| formula | space group | functional | remark | result |
|---|---|---|---|---|
| CrGa4 | Im-3m, #229 | SevenNet-0 (machine-learned potential) | - | unit-cell volume 182.1 Å³; number of formula units Z 2 |
| H5InMg | Immm, #71 | PBEsol | - | unit cell volume (14 atoms) 167.6 Å³ |
| BaTeO3 | P21/m | HSE06 | - | unit cell volume 188.8 Å³; number of formula units Z 2; volume per atom 18.88 Å³ |
| AgCsF6InRb | F-43m, #216 | PBEsol | - | volume of the unit cell 718.3 Å³; number of formula units Z 4; volume per atom 17.96 Å³ |
| GaI4Y | C2/m, #12 | LDA | - | volume of the conventional unit cell (12 atoms) 443.9 Å³; volume per atom 37.00 Å³ |
| IrCoCu2Al4 | Cmm2 | MACE-MPA-0 (machine-learned potential) | - | volume of the unit cell (Z = 2) 208.0 Å³ |
| GaMgO4Y | Pnma, #62 | r2SCAN | - | conventional cell volume 350.8 Å³; number of atoms in the cell 28 |
| Al3As5In3P | P1, #1 | PBEsol | - | cell volume (Z = 1) 298.7 Å³ |
| BiHfLuPt2Sn | P-4m2, #115 | r2SCAN | - | unit-cell volume (6 atoms) 136.1 Å³; volume per atom 22.69 Å³ |
| CaPt3Zr2 | P4/mmm, #123 | PET-OMat-S (machine-learned potential) | - | cell volume V 122.3 Å³; number of formula units Z 1 |
| CsPaSe2 | P21/m | r2SCAN+rVV10 | - | conventional cell volume (8 atoms) 256.9 Å³ |
| CuFOSr | P4/nmm, #129 | r2SCAN+D3(BJ) | - | cell volume V 106.6 Å³; number of atoms in the cell 8 |
| CdO4SiZn | Imma, #74 | WC | - | cell volume (Z = 4) 308.4 Å³ |
| Na6OSe2 | P-3m1, #164 | SCAN+rVV10 | doubtful: the cell isn't fully relaxed | unit cell volume (Z = 1) 175.9 Å³ |
| Ag8Ge | I4/mmm, #139 | GFN1-xTB (tight binding) | - | unit cell volume 335.1 Å³; number of atoms in the cell 18 |
| HfSSe | P2/m, #10 | rev-vdW-DF2 | - | volume of the conventional unit cell 141.7 Å³; number of formula units Z 2 |